Q: What does r2SCAN+rVV10 give for In<sub>4</sub>MnS<sub>8</sub>Zn (Cm)?
A: The fastest spin-wave speed is 2.4 km s⁻¹.